First-principles data

In4AsP3 in Pm-3m; GFN1-xTB (tight binding); volume of the unit cell 158.6 Å³; number of formula units Z 1
Sr3CaAg8 in Cm; DFT (LDA); volume of the unit cell 550.5 Å³; number of formula units Z 2
Sm3NiAl3Ge2 in P-62m; DFT (r2SCAN); volume of the unit cell (9 atoms) 181.6 Å³
HfZr4TiN6 in Cm; DFT-PBE; volume of the unit cell 280.3 Å³; number of atoms in the cell 24
Na2Pb2S3 in C2/c; r2SCAN+rVV10; volume of the unit cell (Z = 4) 745.1 Å³
SrLa2O4 in R-3m; DFT (r2SCAN); volume of the unit cell (hexagonal axes, 21 atoms) 354.1 Å³
Ca2NdBiO6 in R3; DFT (r2SCAN); volume of the unit cell (hexagonal axes) 448.5 Å³; number of atoms in the cell 30
In2GaAlN4 in P3m1; DFT-PBE; volume of the unit cell 108.6 Å³; number of formula units Z 1
In3Ga2Cl7 in R3; optB86b-vdW; volume of the unit cell (hexagonal axes, Z = 3) 1100 Å³
SrMgPdSi2 in I-4m2; DFT (r2SCAN); volume of the unit cell (Z = 2) 197.7 Å³
Sc6Ag5AuAl6 in P3; PET-OMAD-S (machine-learned potential); volume of the unit cell 327.2 Å³; number of formula units Z 1
Ba2MnHg2As2O2 in I4/mmm; DFT (r2SCAN); volume of the unit cell 376.0 Å³; number of formula units Z 2; volume per atom 20.89 Å³
VAlB in Cmcm; DFT-PBEsol; volume of the unit cell 129.1 Å³; number of atoms in the cell 12
BaZnOSe in P63mc; SCAN+rVV10; volume of the unit cell 181.0 Å³; number of formula units Z 2
YFeNi2Pt2 in Amm2; DFT-PBEsol; volume of the unit cell 181.5 Å³; number of formula units Z 2; volume per atom 15.12 Å³
Tl3H2F in I4/mmm; hybrid DFT (HSE06) (remark: doubtful: it relaxed to a cell whose proportions differ from the given one's by over 8%); volume of the unit cell (12 atoms) 300.9 Å³
ZrNbMo4 in P-3m1; OFR2; volume of the unit cell (6 atoms) 99.35 Å³
Sr2GaSi in Amm2; hybrid DFT (HSE06); volume of the unit cell (Z = 2) 236.7 Å³
MgIn2GeN4 in Pm; SevenNet-0 (machine-learned potential); volume of the unit cell (Z = 1) 114.0 Å³
Lu2RuZn in Fm-3m; DFT (r2SCAN); volume of the unit cell (16 atoms) 308.0 Å³
LuPd3 in Pm-3m; optB88-vdW; volume of the unit cell (Z = 1) 67.80 Å³
Zn5SeS4 in I-4; r2SCAN+rVV10; volume of the unit cell 398.4 Å³; number of atoms in the cell 20
LaMn2Si2 in I4/mmm; DFT-PBE; volume of the unit cell 171.1 Å³; number of atoms in the cell 10
GdIn3O6 in P21/c; DFT (r2SCAN); volume of the unit cell (80 atoms) 1055 Å³
NaCd2AlSe3S in Cm; DFT-PBEsol; volume of the unit cell (16 atoms) 418.9 Å³
BeZnGe2As4 in I-4; DFT (r2SCAN); volume of the unit cell (16 atoms) 337.9 Å³; volume per atom 21.12 Å³
V2Ni5Pd5 in Pmmm; PET-OMat-S (machine-learned potential); volume of the unit cell 156.4 Å³; number of atoms in the cell 12
Nb4CuTe8 in F-43m; hybrid DFT (HSE06); volume of the unit cell 1357 Å³; number of formula units Z 4
Mn2Ir in I4/mmm; DFT (r2SCAN); volume of the unit cell (6 atoms) 84.78 Å³; volume per atom 14.13 Å³
NiMn in R-3m; MEAM (force field); volume of the unit cell (hexagonal axes, 6 atoms) 70.16 Å³
YSbO3 in P21/c; r2SCAN+rVV10; volume of the unit cell 323.4 Å³; number of atoms in the cell 20
KCoPO4·H2O in Pc; r2SCAN+U; volume of the unit cell 220.6 Å³; number of formula units Z 2